First-principles data

Calculations on rhombohedral Pb2Ge3 (R3m) with DFT-PBEsol yield a cell volume (hexagonal axes, Z = 6) of 893.2 Å³.

With DFT-PBEsol, we obtain for monoclinic Sn2Ag5Li (Pm) a unit cell volume (Z = 1) of 141.4 Å³.